Computed values

[r2SCAN with spin–orbit coupling] BaMg2O3 in Immm, No. 71, n-type conduction: S (300 K, doping 1e+18 cm⁻³) = -427 uV/K, S (300 K, doping 1e+19 cm⁻³) = -235 uV/K, S (300 K, doping 1e+20 cm⁻³) = -82 uV/K, S (300 K, doping 1e+21 cm⁻³) = -28 uV/K
[MACE-MPA-0 (machine-learned potential)] Ta3Nb3Ir2 in R32: c44 = 92.69 GPa, isotropic Poisson ratio (VRH) = 0.348, polycrystalline longitudinal sound velocity = 4.970 km/s, transverse sound velocity v_t of the polycrystalline aggregate = 2.400 km/s, Debye temperature Θ_D from the average sound velocity = 311.2 K
[r2SCAN meta-GGA] CaYAg2Ga4 in Amm2, No. 38, -4.5% strain along [100], no Poisson relaxation: average DOS within approximately ±0.2 eV of the Fermi level = 0.263 states/eV per atom, total energy per atom referenced to zero strain = 18.33 meV per atom, uniaxial stress (tension positive) = -6.711 GPa
[r2SCAN+rVV10 with HSE06 band edges] CdCON2H4Cl2 in P-1, Cl vacancy, site 2i at 0.29 0.5 0.68: (-1/+1) defect level above the top of the valence band = 3.17 eV, (-1/+1) defect level below the bottom of the conduction band = 2.09 eV
[r2SCAN+U] Mg2FeTaO6 in R3, at 300 K: phonon frequency below which 50% of the heat is carried = 61 cm⁻¹, phonon frequency below which 90% of the heat is carried = 125 cm⁻¹
[r2SCAN meta-GGA] α-ZnAl2S4: ω_max = 478 cm⁻¹, highest zone-center longitudinal optical phonon frequency = 478 cm⁻¹, mean phonon frequency = 263 cm⁻¹, Debye temperature θ_D from the average phonon frequency = 504 K, width of the largest phonon bandgap = 0 cm⁻¹, zero-point energy = 48.8 meV per atom
[r2SCAN+rVV10] film of Pm-3m LaCd(100) on Pnma SrRuO3(010): work of separation = 5.64 J m-2, d_min (film–substrate) = 2.33 Å, work function of LaCd minus that of SrRuO3 = -1.95 eV
[r2SCAN meta-GGA] Nb2Ru3Ga in P4/mmm, No. 123: ε_2 at 0.5 eV excluding the intraband (Drude) term = 43, ε_2 at 0.75 eV excluding the intraband (Drude) term = 33, ε_2 at 1 eV excluding the intraband (Drude) term = 29, ε_2 at 1.25 eV excluding the intraband (Drude) term = 25, ε_2 at 1.5 eV excluding the intraband (Drude) term = 26, ε_2 at 2 eV excluding the intraband (Drude) term = 30
[HSE06 hybrid DFT] EuVO3Cl in P2_1/c, No. 14: calculated spin-resolved band gap (one channel) = 4.87 eV
[r2SCAN with spin–orbit coupling] HfNiSi in Pnma, No. 62 (remark: The undoped crystal's own electrons and holes change the coefficient by 10 μV/K or more up to 10²⁰ per cm³ at 300 K, up to 10²¹ at 600 K and up to 10²¹ at 900 K, and the second set's often at heavier doping and lower temperature too. Those values, of which some even have their sign reversed, hang on the overlap, and on giving electrons and holes the same relaxation time. HSE06 gives these bands no gap): Seebeck coefficient along a at zero doping and T = 300 K = 10 uV/K, Seebeck coefficient along a at zero doping and T = 600 K = 6 uV/K, Seebeck coefficient along a at zero doping and T = 900 K = -15 uV/K, thermoelectric power of the undoped crystal parallel to the b axis at room temperature = -44 uV/K, thermoelectric power of the undoped crystal parallel to the b axis at 600 K = -33 uV/K, thermoelectric power of the undoped crystal parallel to the b axis at 900 K = -25 uV/K
[r2SCAN meta-GGA] LiIn2Pb(110) in P4/mmm, No. 123: surface energy = 0.44 J m-2
[PBEsol+D3(BJ)] Mg3CdF8 in Cmmm, +1.5% biaxial strain in the (100) plane: calculated energy gap = 4.75 eV